Calculated properties

crystal & symmetry & functional & result \\
\hline
monoclinic Pb$_6$S$_2$SeTe$_3$ & C2/m, #12 & WC & unit-cell volume (24 atoms) 713.7 Å³; volume per atom 29.74 Å³ \\
monoclinic Pt$_2$Bi$_3$Sb & P2$_1$, #4 & r²SCAN & unit-cell volume (Z = 2) 301.3 Å³ \\
hexagonal K$_2$Hg$_2$I & P6$_3$/mmc, #194 & r2SCAN+rVV10 & unit-cell volume (10 atoms) 369.1 Å³ \\
Ge2S4F & P2 & r2SCAN+rVV10 & unit-cell volume 937.4 Å³; number of formula units Z 6 \\
Hf3ScSb2 & P-4m2 & GAM & unit-cell volume (6 atoms) 129.2 Å³; volume per atom 21.53 Å³ \\
trigonal HfNbCGe & P$\bar{3}$m1, #164 & SOGGA & unit-cell volume (8 atoms) 117.2 Å³ \\
orthorhombic Mg$_2$PdGa$_3$ & Pmm2, #25 & PET-OMat-S (machine-learned potential) & unit-cell volume (6 atoms) 107.8 Å³ \\
orthorhombic NbVP$_2$ & Imm2, #44 & GGA-PBE & unit-cell volume 117.9 Å³; number of atoms in the cell 8; volume per atom 14.74 Å³ \\
Cs2MgSnTe4 & I-42m & GGA-PBEsol & unit-cell volume 605.7 Å³; number of formula units Z 2 \\
Be4La2YScO10 & P1 & GGA-PBEsol & unit-cell volume (18 atoms) 192.5 Å³ \\
HfZr2SSe5 & Cm & rVV10 & unit-cell volume 459.4 Å³; number of formula units Z 2; volume per atom 25.52 Å³ \\
hexagonal KAgTe & P$\bar{6}$m2, #187 & HSE & unit-cell volume 99.38 Å³; number of atoms in the cell 3 \\
trigonal Ir$_2$Cd$_3$ & P$\bar{3}$m1, #164 & optB88-vdW & unit-cell volume 99.49 Å³; number of formula units Z 1 \\
tetragonal YRu$_2$P$_2$ & I4/mmm, #139 & GGA-PBEsol & unit-cell volume (10 atoms) 152.5 Å³ \\
tetragonal Mn$_4$Al$_3$Si$_5$ & P4mm, #99 & r²SCAN & unit-cell volume 165.5 Å³; number of formula units Z 1 \\
rhombohedral PtP & R$\bar{3}$m, #166 & GGA-PBEsol & unit-cell volume (hexagonal axes, Z = 6) 194.2 Å³ \\
ErAu2 & I4/mmm & B3LYP & unit-cell volume 128.8 Å³; number of atoms in the cell 6 \\
TaTiW2 & P42/mmc & r²SCAN & unit-cell volume (Z = 4) 262.9 Å³; volume per atom 16.43 Å³ \\
GaP & - & r²SCAN & unit-cell volume (Z = 4) 162.0 Å³ \\
scheelite-type LuVO$_4$ & I4$_1$/a, #88 & GGA-PBEsol & unit-cell volume 269.8 Å³; number of formula units Z 4 \\
SrCu2As2 & I4/mmm & r²SCAN & unit-cell volume (10 atoms) 189.5 Å³; volume per atom 18.95 Å³ \\
tetragonal Pt$_3$Ni$_5$ & P4/mmm, #123 & EAM (force field) & unit-cell volume (8 atoms) 96.21 Å³ \\
monoclinic MoTcN$_{10}$Cl$_4$ & Cm, #8 & r2SCAN+rVV10 & unit-cell volume 569.0 Å³; number of formula units Z 2 \\
trigonal ordered Ba$_{0.5}$Sr$_{0.5}$SO$_4$ & P$\bar{3}$m1, #164 & LDA & unit-cell volume (12 atoms) 193.3 Å³ \\
Na2MnGeS4 & I-4 & PET-OMat-S (machine-learned potential) & unit-cell volume (16 atoms) 386.1 Å³ \\
half-Heusler LiZnSb & - & r2SCAN+rVV10 & unit-cell volume 251.8 Å³; number of atoms in the cell 12 \\
cubic RhPtAs & F$\bar{4}$3m, #216 & vdW-DF3-opt1 & unit-cell volume 194.7 Å³; number of formula units Z 4; volume per atom 16.23 Å³ \\
cubic K$_2$TaBiO$_6$ & Fm$\bar{3}$m, #225 & GGA-PBE & unit-cell volume 561.6 Å³; number of atoms in the cell 40; volume per atom 14.04 Å³ \\
orthorhombic CaFeGaO$_4$ & Cmcm, #63 & r2SCAN+U & unit-cell volume 362.9 Å³; number of atoms in the cell 28 \\
rhombohedral Zr$_2$Si$_3$C$_3$Sn$_2$ & R3m, #160 & GGA-PBE & unit-cell volume (hexagonal axes, 30 atoms) 523.8 Å³; volume per atom 17.46 Å³ \\
tetragonal ZrCuGe & P4/nmm, #129 & r²SCAN & unit-cell volume 97.64 Å³; number of atoms in the cell 6 \\
monoclinic ordered Na$_{0.25}$Li$_{0.75}$BF$_4$ & P2/m, #10 & GGA-PBEsol & unit-cell volume (24 atoms) 267.8 Å³ \\